Compound	Space group	System	lab value	Functional	Remark	Result
CuMnBr4	#82	-	-	r2SCAN meta-GGA	-	largest atomic moment 4.29 μB; magnetisation 0.25 T; lead of parallel spins over the best other order 28 meV per magnetic atom
CoPd2Pt	#99	(100) slab, terminated by a half-occupied layer of CoPd, with PdPt beneath	-	r2SCAN meta-GGA	-	work function 4.7 eV
Yb(SeO3)Cl	Pnma	-	-	r2SCAN meta-GGA	-	formation energy -2.0 eV per atom
UHICl	#160	-	-	r2SCAN+rVV10	-	mean electron effective mass 2.70 electron masses
ScHf2Co	#62	-	-	r2SCAN meta-GGA	-	field gradient Vzz (Sc) -2.13 ×10²¹ V/m²; field gradient's asymmetry (Sc) 0.63; quadrupole coupling size (Sc) 11.3 MHz; highest NQR line (Sc) 2.33 MHz; field gradient Vzz (Hf) 15.9 ×10²¹ V/m²; field gradient's asymmetry (Hf) 0.68
Mn2CoIr	#119	-	-	r2SCAN meta-GGA	-	site moments (Co) 1.89 μB; site moments (Ir) 0.34 μB
Bi2MgB4O10	#14	-	-	HSE06 hybrid DFT	-	theoretical least direct gap 4.16 eV; density 6.60 g/cm³
ordered Hg0.5Cd0.5Cl	#166	-	-	r2SCAN+rVV10	-	energy above hull 77 meV/atom; cohesive energy 2.17 eV/atom; density 5.76 g/cm³; formation energy with spin-orbit coupling -0.972 eV/atom
brownmillerite Sr2Fe2O5	#57	-0.8% uniaxial strain along [010]	unstrained Sr2Fe2O5 (Pnma): ordered moment = 4.5 μB (for Fe, 77 K)	r2SCAN meta-GGA	-	density of states within about 0.4 eV of the Fermi level 0.175 states/eV per atom; spin polarisation near the Fermi level -62.47 %; largest spin moment on one atom 3.806 μB; energy relative to the unstrained cell 0.283 meV/atom; uniaxial stress, positive in tension -0.919 GPa
Hf2Ga	#194	-	-	r2SCAN meta-GGA	-	plasma frequency 4.17 eV; rms Fermi velocity 3.81 ×10⁵ m/s; resistivity times mean free path 11.6 ×10⁻¹⁶ Ω m²; lowest plasma frequency 3.35 eV; highest plasma frequency 5.45 eV; resistivity times mean free path along best axis 7.45 ×10⁻¹⁶ Ω m²
LiY2CuSe4	#26	(021) slab	-	r2SCAN meta-GGA	may be polar	surface energy 0.5 J/m²
ordered Ga0.75Al0.25P0.25As0.75	#25	-	-	DFT (PBEsol)	-	lowest optical phonon at the zone centre (negative if imaginary) 70.97 cm⁻¹; mean lattice thermal conductivity at 300 K 25.47 W/(m K); mean lattice thermal conductivity at 300 K with a single isotope of each element 25.83 W/(m K)